Calculated properties

Mg-Zr-Ni compound Mg2ZrNi in P4mm by r2SCAN → electric field gradient Vzz at Zr 1.02 ×10²¹ V/m², Zr quadrupolar asymmetry parameter ηQ 0.00, absolute value of eQV_zz/h at the zirconium nucleus 4.33 MHz, highest-frequency Zr NQR line 1.30 MHz, electric field gradient Vzz at Ni -0.75 ×10²¹ V/m², Ni quadrupolar asymmetry parameter ηQ 0.00